Calculated properties

ilmenite-type NiMnO3 (R-3) (start: r²SCAN) was studied in spin-polarised G0W0 from r2SCAN (with r2SCAN+U's spin-orbit coupling added), where its G0W0 quasiparticle band gap including spin-orbit coupling (r2SCAN starting point) equals 2.40 eV, its CBM spin splitting (G0W0+SOC, r²SCAN starting point) equals 0.12 eV and its r2SCAN+G0W0+SOC separation between the conduction band edge and the lowest unoccupied d state equals 0.00 eV.